formula  space group  theory  volume of the conventional unit cell [Å³]  number of formula units Z
SnMgNa<sub>2</sub>  P6<sub>3</sub>/mmc, #194  WC  221.2  2